CuSeO₄ (copper selenate) in Pnma, #62, at 300 K | r²SCAN | κL along a in a single 100 nm grain: 2.3 W m⁻¹ K⁻¹ | intragranular κ_lat along the b axis (grain size 100 nm): 2.3 W m⁻¹ K⁻¹ | lattice thermal conductivity along the c axis within a single 100 nm grain: 1.8 W m⁻¹ K⁻¹
Bi₇La₂O₁₄ in P1, #1 | r²SCAN | energy above the convex hull: 66 meV atom⁻¹ | cohesive energy (E_coh): 4.52 eV per atom | density ρ: 7.90 g/cc | ΔEf with SOC: -1.630 eV per atom
interface of LaScO₃ with LaGa₀.₇₅In₀.₂₅O₃, strained to Sr₀.₅Pb₀.₅Hf₀.₂₅Sn₀.₇₅O₃ (001) | a dielectric-dependent hybrid + spin-orbit coupling | valence band offset Ev(LaScO₃) − Ev(LaGa₀.₇₅In₀.₂₅O₃): -0.050 eV | calculated bandgap of LaScO₃: 6.153 eV | calculated bandgap of LaGa₀.₇₅In₀.₂₅O₃: 5.151 eV
Au₂BaGeSe₂S₂ in C2, #5 | r2SCAN+rVV10 | energy above the convex hull: 31 meV atom⁻¹ | cohesive energy (E_coh): 3.99 eV per atom | density ρ: 6.57 g/cc | ΔEf with SOC: -0.799 eV per atom
Al₆Cu₃Rh in P3m1, #156 | r²SCAN | bulk modulus K: 127 GPa
C₁₄H₁₁ClN₂O₄S in P2₁, #4 | r2SCAN+rVV10 | electron occupation of the 2p subshell per nitrogen atom: 4.1 | centroid of the occupied N 2p PDOS (E_VBM = 0): -5.01 eV | electron occupation of the 3p subshell per sulfur atom: 1.6 | centroid of the occupied S 3p PDOS (E_VBM = 0): -7.51 eV | electron occupation of the 3p subshell per chlorine atom: 5.1 | centroid of the occupied Cl 3p PDOS (E_VBM = 0): -3.07 eV
corundum-type vanadium sesquioxide in R-3c, #167 | r²SCAN | shear modulus G: 92 GPa | E: 239 GPa [expt.: shear modulus 81.2 GPa (α-Al2O3 type (trigonal), single crystal, 298 K, Hill average, ultrasonic pulse)]
KGe₂V₃O₉ in P6₃/mmc, #194 | r2SCAN+U | electron effective mass m*: 23.00 m_e
Ge₂As₂Se₅ in P-3m1, #164, electrons in the conduction band | r2SCAN + spin-orbit coupling (remark: The undoped crystal's own electrons and holes change the coefficient by 10 μV/K or more up to 10¹⁸ per cm³ at 600 K and up to 10¹⁹ at 900 K, and the second set's often at heavier doping and lower temperature too. Those values hang on the gap, and on giving electrons and holes the same relaxation time. r2SCAN usually makes a gap too narrow. HSE06 gives these bands a gap of 0.70 eV) | Seebeck coefficient S at T = 600 K and doping concentration 1e+18 cm⁻³: -258 uV/K | Seebeck coefficient S at T = 600 K and doping concentration 1e+19 cm⁻³: -377 uV/K | Seebeck coefficient S at T = 600 K and doping concentration 1e+20 cm⁻³: -197 uV/K | Seebeck coefficient S at T = 600 K and doping concentration 1e+21 cm⁻³: -100 uV/K
ZnSnAs₂(100) deposited on CdSnP₂(100), coincidence cell 2 | r2SCAN+rVV10 (remark: not checked against measurements) | valence band offset Ev(ZnSnAs₂) − Ev(CdSnP₂): 0.41 eV | conduction band offset Ec(ZnSnAs₂) − Ec(CdSnP₂): -0.14 eV
InBiS₂ in C2/m, #12 | r2SCAN+rVV10 | interband absorption onset energy: 0.64 eV | solar absorptance of an opaque sample: 66 % | T_vis of a 10 nm film: 44 % | hyperbolic bandwidth: 0.00 eV | mean imaginary part of the interband dielectric function from 800 to 2500 nm: 1.8
Al₆Ga₂Ir in P-62m, #189 | GGA-PBEsol (remark: without LO-TO splitting) | highest-frequency Γ mode without LO–TO splitting: 328 1/cm